Computed values

When the Fm-3m Co₂MnSi(111)/R-3m Bi₂GeTe₄(0001) interface is calculated with r²SCAN+rVV10, the shortest distance across is 2.46 Å and the interface dipole is -1.07 eV.
When RhSi4 (space group P3121) is calculated with DFT-r2SCAN, the unscreened plasma energy of free electrons is 2.28 eV, the least unscreened plasma energy over polarisations is 2.19 eV, the lowest plasmon is 19.91 eV, the sunlight absorbed by an opaque piece is 48 %, the daylight through a 10 nm film is 15 % and the width of hyperbolic range is 0.00 eV.
When Ti10In3Sb3 (space group P-62m) is calculated with DFT-r2SCAN, the unscreened plasma energy of free electrons is 1.95 eV, the least unscreened plasma energy over polarisations is 1.54 eV, the lowest plasmon is 16.50 eV, the plasmonic quality −ε1/ε2 at 633 nm is 0.16, the sunlight absorbed by an opaque piece is 46 % and the daylight through a 10 nm film is 30 %.
When V_{P} in rocksalt LaP (space group Fm-3m) (optimal growth conditions for forming the defect) is calculated with r²SCAN+rVV10 with HSE06 band edges (remark: further charges may be stable; Its formation energy is below zero at every Fermi level, so either the crystal takes up this defect in bulk, or a competing phase that would limit it isn't listed), the formation energy with Fermi level at valence band top (charge +3) is -1.47 eV and the formation energy with Fermi level at valence band top (charge +2) is -1.37 eV.
When Ca4AsI5 (space group C2/m) is calculated with DFT-HSE06, the theoretical band gap is 2.7 eV.
When Im-3m Cr(111) deposited on R-3c Al₂O₃(0001) is calculated with r²SCAN+rVV10 with HSE06 band edges (remark: this method failed a lab check: a barrier's change between two metals on one substrate), the electron barrier is 3.11 eV and the hole barrier is 5.08 eV.
When Hᵢ in MgHgSi₂P₄ (space group I-4) is calculated with DFT-HSE06, the transition level above valence band (+1/-1) is 1.60 eV and the transition level below conduction band (+1/-1) is 0.60 eV.
We ran HSE06 with spin–orbit coupling on AgRhS₂ (space group R-3m) and found that its undoped conductivity over relaxation time (900 K) is 0.0012 ×10¹⁸ per Ω m s.
We ran DFT-r2SCAN on LaCo₂Si (space group P6₃/mmc) and found that its permittivity at 633 nm (ε1) is -3.2 and its permittivity at 633 nm (ε2) is 18.
When the R-3c LaCuO₃(10-14)/F-43m AlP(110) interface is calculated with r²SCAN+rVV10 (remark: this method failed a lab check: work of separation), the work of separation is 3.20 J/m².
When Hf₂NiIr (space group Fm-3m) is calculated with DFT-r2SCAN, the density of states within about 0.2 eV of the Fermi level is 0.759 states/eV per atom.
We ran DFT-r2SCAN on K₃PuO₄(OH)₂·2H₂O (space group P2₁/c) (at T = 300 K) and found that its lattice thermal conductivity in 100 nm grains is 0.98 W/(m K), its lattice thermal diffusivity is 0.49 mm²/s and its isochoric heat capacity is 2.17 MJ/(m³ K).
When cubic InP (space group F-43m) is calculated with DFT-HSE06, the theoretical band gap is 1.4 eV. Experimentally, it has a band gap of 1.35 eV (300 K).
When MnCu₃ (space group I4/mmm) is calculated with DFT-r2SCAN (remark: metallic, and in good metals electrons carry most of the heat), the bulk over shear modulus is 2.22, the longitudinal sound speed is 5.12 km/s, the transverse sound speed is 2.72 km/s, the mean sound speed is 3.03 km/s, the Debye temperature is 391 K and the minimum lattice thermal conductivity is 1.1 W/(m K).
When Sr6CuRu2O12 (space group C2/m) is calculated with r²SCAN+U, the formation energy is -2.4 eV per atom.
We ran r²SCAN+rVV10 on Tl₂InGaI₄ (space group P2/m) and found that its electron mass (along [101]) is 0.28 m_e, its electron mass (along b) is 0.32 m_e and its electron mass (along [10−1]) is 0.34 m_e.
When Sr₂Pd₄AuGa₃ (space group P-4m2) is calculated with DFT-r2SCAN, the interband ε2 (0.5 eV) is 80, the interband ε2 (0.75 eV) is 49, the interband ε2 (1 eV) is 39, the interband ε2 (1.25 eV) is 21, the interband ε2 (1.5 eV) is 17 and the interband ε2 (2 eV) is 9.8.
When the I4/mmm Ba₂ZrS₄(001)/P6₃mc CdS(11-20) interface is calculated with r²SCAN+rVV10, the work of separation is 0.89 J/m², the shortest distance across is 2.63 Å and the interface dipole is -2.09 eV.
We ran r²SCAN+rVV10 on Cs₂LiEuBr₆ (space group Fm-3m) and found that its distance to the next valence band of its spin is 0.00 eV.
When TiFeAs (space group P4/nmm) is calculated with DFT-r2SCAN, the largest spin moment within a sphere is 2.63 μB.
When BaMg₂Bi₂ (space group P-3m1) is calculated with HSE06 with spin–orbit coupling, the undoped conductivity over relaxation time (300 K) is 4.4e-05 ×10¹⁸ per Ω m s, the undoped conductivity over relaxation time (600 K) is 0.027 ×10¹⁸ per Ω m s and the undoped conductivity over relaxation time (900 K) is 0.32 ×10¹⁸ per Ω m s.
When ZnCr2F12 (space group P-1) is calculated with r²SCAN+U+rVV10, the electron mass within layers is 12 m_e, the electron density of states mass is 6.6 m_e, the effective density of conduction states at 300 K is 4.3e+20 per cm³, the distance to the next conduction band of its spin is 0.01 eV, the distance to the conduction bottom of the other spin is 0.89 eV and the hole mass is 16 m_e.
When CaCeAs₂ (space group R-3m) is calculated with r²SCAN+rVV10, the electron mass (in the ab plane) is 33 m_e and the electron mass (along c) is 28 m_e.
We ran PET-MAD-S 1.6 (machine-learned potential) on Au₂CuIn (space group Fm-3m) and found that its bulk modulus is 117 GPa.
We ran r²SCAN+SOC on Si substituting for Ga in Ta10Ga6C (space group P-31m) (1 in 12) and found that its density of states within about 0.4 eV of the Fermi level is 0.398 states/eV per atom.
We ran DFT-r2SCAN on BaSrAl₄O₈ (space group Imm2) and found that its powder d is 0.52 pm/V, its largest d with pump and harmonic polarised alike is 0.70 pm/V and its Miller ratio is 0.079 pm/V.
We ran DFT-r2SCAN on URuSb2 (space group P4/nmm) and found that its bulk modulus is 85 GPa.
We ran r²SCAN and r²SCAN+U on LaCoTeO₆ (space group P312) (remark: signs depend on the cell's orientation) and found that its Pockels coefficient (r22) is -0.84 pm/V and its Pockels coefficient (r41) is -0.28 pm/V.
When CdI2-type HfTe₂ is calculated with r²SCAN+D3(BJ), the volume is 31 Å³ per atom.
We ran DFT-r2SCAN on Cu₈ZnGe₂ (space group Immm) and found that its mean Bader basin volume (Cu) is 12.3 Å³, its mean Bader basin volume (Zn) is 12.0 Å³ and its mean Bader basin volume (Ge) is 15.2 Å³.
When holes in CsYMo₂O₈ (space group P2/c) is calculated with r²SCAN with spin–orbit coupling, the highest power factor over relaxation time (300 K) is 16 ×10¹⁰ W/(m K² s), the highest power factor over relaxation time (600 K) is 25 ×10¹⁰ W/(m K² s) and the highest power factor over relaxation time (900 K) is 27 ×10¹⁰ W/(m K² s).
We ran DFT-r2SCAN on 4H-Ge (at T = 300 K) and found that its lattice thermal conductivity (a) is 46 W/(m K), its lattice thermal conductivity (b) is 46 W/(m K) and its lattice thermal conductivity (c) is 39 W/(m K). Measurements on Ge (diamond, Fd-3m) find a thermal conductivity of 0.6 W/(cm K), or 60 W/(m K) and a thermal conductivity of 59.9 W/(m K) (300 K).